Formula & Space group & Functional & Unit-cell volume [Å³] & Number of atoms in the cell \\
\hline
Ti3Sn2O10 & No. 35 & hybrid DFT (HSE06) & 659.4 & 60 \\